First-principles data

DFT-PBE predicts that MnSn2 (space group I4/mcm) has a spin moment of Mn of 2.68 μB. Measurements on it find an ordered moment of 2.33 μB (tetragonal, for Mn, 4.2 K).